Calculated properties

DFT-r2SCAN gives Sr2AuSi (No. 11) a cell volume per atom of 29.2 A^3/atom.